Computed values

Mg$_2$Ge$_2$NSb$_3$ (C2) was studied in hybrid DFT (HSE06), where its calculated smallest direct gap equals 0.790 eV.

Within DFT (r2SCAN), CuBaSi$_2$ (Pmmn) is found to have a calculated band gap of 0.00 eV.

Ga$_2$IrRu (Fm$\bar{3}$m) was studied in DFT (r2SCAN), where its electrons per atom (filled shells, Ru 4d) equals 7.5, its band centre from the Fermi level (filled shells, Ru 4d) equals -2.13 eV, its electrons per atom (filled shells, Ir 5d) equals 8.1, its band centre from the Fermi level (filled shells, Ir 5d) equals -2.97 eV, its electrons per atom (filled shells, Ga 4s) equals 0.9 and its band centre from the Fermi level (filled shells, Ga 4s) equals -7.90 eV.

Within DFT (r2SCAN), AgIrO4 (P-1) is found to have a states at the Fermi level per eV per atom of its element (Ag 4d) of 0.15, a states at the Fermi level per eV per atom of its element (Ir 5d) of 0.60 and a states at the Fermi level per eV per atom of its element (O 2p) of 0.21.

K2Sn(BO3)2 (R-3m) was studied in r²SCAN with spin–orbit coupling, where its valence spin splitting equals 0.00 meV, its valence spin splitting coefficient α equals 0.00 eV Å, its conduction spin splitting equals 0.00 meV and its conduction spin splitting coefficient α equals 0.00 eV Å.

tripotassium hydrogen diselenate (K$_3$HSe$_2$O$_8$) (C2/c) was studied in r²SCAN+rVV10, where its energy of formation equals -1.42 eV per atom.

Within DFT (r2SCAN), Sn$_3$Sr$_9$N$_2$ (P$\bar{3}$m1) is found to have an electrons outside the atoms per formula unit of 0.41.

Within r²SCAN+rVV10, Fm-3m Ca(100) on Pm-3m NbIr3(100) is found to have a work of separation of 3.36 J/m², a shortest distance across of 2.91 Å and a contact potential of -2.20 eV.

Within r²SCAN+rVV10 with HSE06 band edges, SnO(001) [P4/nmm] contacted by Ni$_2$Si(001) [Pnma] (remark: this method failed a lab check: a barrier's change between two metals on one substrate) is found to have an electron barrier of 0.02 eV and a hole barrier of 0.22 eV.

Within DFT (r2SCAN), Zn$_2$CoLa (R3m) is found to have a quadrupole coupling size (Co) of 46.7 MHz and a highest NQR line (Co) of 9.93 MHz.

Within DFT (r2SCAN), AlAuCu (C2/m) is found to have a calculated band gap of 0.00 eV.

Within hybrid DFT (HSE06), Heusler BiPd$_2$Y is found to have a calculated band gap with spin-orbit coupling of 0.00 eV.